First-principles data

Formula; Symmetry; Theory; Result
Ba₂RhAu; P2₁/m; r2SCAN; "Vzz(Rh) 5.90 ×10²¹ V/m²; electric field gradient asymmetry η at the rhodium nucleus 0.12"
CdZn2F6; C2/m; r2SCAN; "Vzz(Cd) 8.88 ×10²¹ V/m²; electric field gradient asymmetry η at the cadmium nucleus 0.00; Vzz(Zn) 2.63 ×10²¹ V/m²; electric field gradient asymmetry η at the zinc nucleus 0.10; magnitude of the Zn quadrupole coupling constant 7.77 MHz; highest nuclear quadrupole resonance frequency of zinc 2.33 MHz"